Computed values

## Tl2CoPdCl6 in Fm-3m, #225
r2SCAN+U results
total magnetic moment: 1.0 μB/formula unit

## TiNb7 in I4/mmm, #139
PBEsol results
total magnetic moment: 0.00 μB/formula unit